DFT results

Q: What does GGA-PBE give for cubic potassium sulphide (K2S) (No. 225)?
A: The unit cell volume is 416.4 Å³, the number of atoms in the cell is 12 and the volume per atom is 34.70 Å³.